Calculated properties

Formula; Space group; Case; Method; Density of states within about 0.2 eV of the Fermi energy [states/eV per atom]
hafnium cobalt silicide HfCoSi; P4/nmm; (100) face, 5.5 Å film; DFT-LDA; 1.038